Computed values

compound; symmetry; theory; result
GeSi5; No. 119; PBEsol; unit cell volume (Z = 2) 245.2 Å³
Hf7N8; P-1; r2SCAN; cell volume V (15 atoms) 182.4 Å³
PbSnS2; No. 11; r2SCAN+rVV10; volume of the unit cell (Z = 2) 202.7 Å³
Rb5FeO4; No. 31; PBE+U; "conventional cell volume 467.4 Å³; number of atoms in the cell 20"
Na3HoCl6; No. 146; r2SCAN; conventional cell volume (hexagonal axes, 30 atoms) 776.1 Å³
Cd2GeSiAsP3; No. 1; r2SCAN; "conventional cell volume (8 atoms) 179.9 Å³; volume per atom 22.49 Å³"
W2O5Cl2; No. 35; r2SCAN+U+rVV10; conventional cell volume (Z = 2) 332.5 Å³
In2CS; No. 160; vdW-DF2; "volume of the conventional unit cell (hexagonal axes) 288.1 Å³; number of formula units Z 3; volume per atom 24.00 Å³"
LiTlCoS2; No. 14; r2SCAN; "unit-cell volume (20 atoms) 415.6 Å³; volume per atom 20.78 Å³"
NbIrSi2; No. 26; r2SCAN; volume of the conventional unit cell (8 atoms) 116.0 Å³
CsTh6Al7Ge2Si9; P-6m2; BEEF-vdW; "unit cell volume 563.0 Å³; number of formula units Z 1; volume per atom 22.52 Å³"
ordered Na0.8Li0.2F; No. 166; r2SCAN; "unit cell volume (hexagonal axes) 338.4 Å³; number of atoms in the cell 30"